Crystal & Space group & Theory & Average static dielectric constant & Mean polar optical phonon energy [meV] & Average phonon energy [meV] \\
\hline
Cu2MgSiSe4 & Pmn21, #31 & DFT-r2SCAN & 9.0 & 36 & 22 \\